DFT results

Task: estimate the r2SCAN meta-GGA result for ScPd5Ge [P4/mmm].
Answer: shear modulus 65.5 GPa, Young's modulus of elasticity 173 GPa, Poisson's ratio (μ) 0.32, mass density 9.68 g cm⁻³, K 161 GPa and universal elastic anisotropy (A_U) 0.30

Q: What does r2SCAN meta-GGA give for In3SnSi4O14 [P2]?
A: The shear modulus is 61 GPa and the Young's modulus of elasticity is 162 GPa.

Task: estimate the r2SCAN meta-GGA result for Hf6PtTe2 [P-62m].
Answer: shear modulus 60.7 GPa, Young's modulus of elasticity 158 GPa, Poisson's ratio (μ) 0.31, mass density 13.3 g cm⁻³, K 136 GPa and universal elastic anisotropy (A_U) 0.06

Q: What does r²SCAN+U give for rutile MnO₂?
A: The shear modulus is 118 GPa and the Young's modulus of elasticity is 306 GPa.

Task: estimate the r²SCAN+rVV10 result for AgIn₅Te₄Se₄ [P-42m, No. 111].
Answer: shear modulus 14.3 GPa, Young's modulus of elasticity 37.2 GPa, Poisson's ratio (μ) 0.30, mass density 5.65 g cm⁻³, K 30.7 GPa and universal elastic anisotropy (A_U) 1.0

Q: What does r2SCAN meta-GGA give for Hf3IrAl3Ge2 [P-62m]?
A: The shear modulus is 56.2 GPa, the Young's modulus of elasticity is 149 GPa, the Poisson's ratio (μ) is 0.32, the mass density is 10.3 g cm⁻³, the K is 139 GPa and the universal elastic anisotropy (A_U) is 0.70.

Q: What does r²SCAN+U give for ZnNiFe₄O₈ [R3m, No. 160]?
A: The shear modulus is 74.5 GPa, the Young's modulus of elasticity is 198 GPa, the Poisson's ratio (μ) is 0.33, the mass density is 5.32 g cm⁻³, the K is 190 GPa and the universal elastic anisotropy (A_U) is 0.30.
When Zn0.5Ni0.5Fe2O4 (alloy, spinel, Fd-3m) is measured, the density is 5.35 g/cm³ (ceramic, 298 K, X-ray density, X-ray diffraction).

Task: estimate the r2SCAN meta-GGA result for SrMg₂PtSi [I4mm, No. 107].
Answer: shear modulus 31.7 GPa, Young's modulus of elasticity 81.7 GPa, Poisson's ratio (μ) 0.29, mass density 5.39 g cm⁻³, K 64.1 GPa and universal elastic anisotropy (A_U) 0.20